Simulation summary

[r2SCAN] tetragonal LaFeGe (P4/nmm): mean Fe spin magnetic moment including the spin polarization it induces = 1.74 μ_B
[r2SCAN] cubic InHfF₆ (Fm3̄m): mean In spin magnetic moment including the spin polarization it induces = 1 μ_B
[r2SCAN+U] CoPdPt2O6 (Cmmm): mean Co spin magnetic moment including the spin polarization it induces = 3 μ_B
[r2SCAN] tetragonal CaMnSi (P4/nmm): mean Mn spin magnetic moment including the spin polarization it induces = 4.29 μ_B